DFT results

## Cu3SbSe3 (Pnma)
HSE06+D3 results
unit cell volume: 548.5 Å³
number of formula units Z: 4

## orthorhombic CaVO3 (Pnma)
DFT (r2SCAN) results
cell volume (Z = 4): 211.4 Å³

## CaCuMgVSe4 (Pnma)
DFT (r2SCAN) results
volume of the conventional unit cell: 666.2 Å³
number of atoms in the cell: 32

## HfTa₂TiSi₄ (Pmm2)
DFT (PBE) results
unit cell volume (8 atoms): 130.5 Å³

## Ti₄CrWGa₄ (P4/m)
PET-OMat-S (machine-learned potential) results
unit cell volume (10 atoms): 157.6 Å³

## Sr3CaAu2P2 (Cm)
hybrid DFT (HSE06) results
cell volume: 499.4 Å³
number of atoms in the cell: 16

## Ge₃SSe₂ (C2/m)
DFT (r2SCAN) results
cell volume: 512.1 Å³
number of formula units Z: 4
volume per atom: 21.34 Å³

## calcite LuBO₃
hybrid DFT (HSE06) results
cell volume V (hexagonal axes): 341.1 Å³
number of formula units Z: 6
volume per atom: 11.37 Å³

## InAl₄Sb₄As (I4̄)
DFT (LDA) results
conventional cell volume (20 atoms): 556.5 Å³

## Er₃RhB₄ (P6̄m2)
DFT (r2SCAN) results
unit-cell volume: 109.0 Å³
number of atoms in the cell: 8

## rocksalt SnTe
TPSS results
unit cell volume (8 atoms): 260.8 Å³
volume per atom: 32.60 Å³

## Zr₆NiInGa (P6̄)
HSE12 results
conventional cell volume (9 atoms): 186.8 Å³
volume per atom: 20.75 Å³

## TaNbPt (Fmmm)
HSEsol results
unit cell volume: 412.5 Å³
number of formula units Z: 8

## CsAg₅S₃ (Pmma)
DFT (r2SCAN) results
cell volume: 431.6 Å³
number of formula units Z: 2
volume per atom: 23.98 Å³

## In₂ZrN₂S₂ (P6̄m2)
DFT (r2SCAN) results
volume of the conventional unit cell: 125.0 Å³
number of formula units Z: 1

## SbFeO₃ (R3c)
MACE-MPA-0 (machine-learned potential) results
volume of the conventional unit cell (hexagonal axes): 415.6 Å³
number of atoms in the cell: 30

## K₃CaCd₂F₉ (P3̄m1)
DFT (r2SCAN) results
volume of the unit cell (Z = 1): 255.0 Å³

## Al₂In₂GaP₃As₂ (Pm)
DFT (PBEsol) results
cell volume: 464.7 Å³
number of formula units Z: 2

## MnPdZn₂ (I4/mmm)
DFT (r2SCAN) results
unit-cell volume (Z = 2): 113.5 Å³

## AgAsS2 (Cc)
DFT (r2SCAN) results
volume of the conventional unit cell (Z = 4): 341.4 Å³

## L12 Ni₃Ge
MS2 results
volume of the unit cell (4 atoms): 43.56 Å³
volume per atom: 10.89 Å³

## ReO₃ (P4/mmm)
DFT (LDA) results
unit-cell volume: 50.72 Å³
number of formula units Z: 1

## infinite-layer nickelate GdNiO₂
DFT (PBEsol) results
cell volume (4 atoms): 46.02 Å³

## Ta₃Al₂ (P4/mbm)
DFT (r2SCAN) results
volume of the unit cell: 167.5 Å³
number of atoms in the cell: 10